Simulation summary

| Formula | Space group | Method | Result |
|---|---|---|---|
| Y3AuZn2Al3 | P-62m, No. 189 | SevenNet-l3i5 (machine-learned potential) | unit-cell volume (9 atoms) 185.4 Å³; volume per atom 20.60 Å³ |
| stannic pyrophosphate | R-3, No. 148 | DFT-r2SCAN | cell volume (hexagonal axes, Z = 3) 415.5 Å³ |
| YScAsTe | Cm | DFT-PBEsol | volume of the conventional unit cell 577.0 Å³; number of formula units Z 6 |
| CrW5Os2S8 | P1, No. 1 | DFT-r2SCAN | volume of the unit cell 252.1 Å³; number of formula units Z 1 |
| CaMgMnO4 | Fmm2, No. 42 | SevenNet-l3i5 (machine-learned potential) | cell volume 318.1 Å³; number of formula units Z 4; volume per atom 11.36 Å³ |
| Li2In | I4/mmm, No. 139 | DFT-r2SCAN | unit cell volume 110.1 Å³; number of atoms in the cell 6 |
| Ir3GaSb | P4/nmm, No. 129 | DFT-r2SCAN | conventional cell volume (Z = 2) 165.4 Å³ |
| Au2B | P63/mmc, No. 194 | DFT-r2SCAN | unit cell volume (6 atoms) 86.84 Å³; volume per atom 14.47 Å³ |
| TiSn3Se8 | P2/m, No. 10 | PBE+D3(BJ) | conventional cell volume (Z = 1) 292.2 Å³ |
| La2Pd3Ga4Sn | P-4m2, No. 115 | DFT-r2SCAN | conventional cell volume (Z = 1) 204.4 Å³; volume per atom 20.44 Å³ |
| barium titanium oxide | P4mm, No. 99 | DFT-PBEsol | volume of the unit cell 253.2 Å³; number of atoms in the cell 20; volume per atom 12.66 Å³ |
| Cs2HgZn2SiTe6 | C2/c, No. 15 | r²SCAN+rVV10 | cell volume V 3473 Å³; number of formula units Z 8 |